Calculated properties

formula  space group  theory  remark  result
Ga2Al4N5P  P3m1  mBEEF  -  unit cell volume 143.7 Å³; number of atoms in the cell 12; volume per atom 11.98 Å³
AgCuGa2O4  P-6m2, no. 187  PBEsol  -  unit cell volume 91.49 Å³; number of formula units Z 1
ScGaO3  Pnma, no. 62  r2SCAN  -  unit cell volume 200.2 Å³; number of formula units Z 4
Mg2Zn2SeTe3  P3m1, no. 156  PBEsol  -  unit cell volume 230.4 Å³; number of formula units Z 1
ScIn5O4  R-3m, no. 166  r2SCAN  -  unit cell volume (hexagonal axes, 30 atoms) 529.2 Å³
Sn2GeC2  Imm2, no. 44  PBEsol  doubtful: the cells may differ in a second way, such as a distortion that only some of them made, so their differences needn't come from the stated change  unit cell volume 360.6 Å³; number of atoms in the cell 20
Pt5NiCu4  P4/mmm  PBEsol  -  unit cell volume (Z = 1) 131.8 Å³
CS14  R-3m, no. 166  HSE06+D3  -  unit cell volume (hexagonal axes, Z = 3) 1255 Å³; volume per atom 27.88 Å³